At the PBEsol+DMFT level, NbHf3N4 (P-6m2) shows a Sommerfeld coefficient γ of 7.728 mJ/(mol K²). At the PBEsol+DMFT level, Ir2Ti3Si3 (P-62m) shows a Sommerfeld coefficient γ of 16.792 mJ/(mol K²).